1. AuIn2 (Fm-3m): CHGNet 0.3.0 (machine-learned potential) lowest ω$_{opt}$(Γ) (< 0 if imaginary) 61.65 cm-1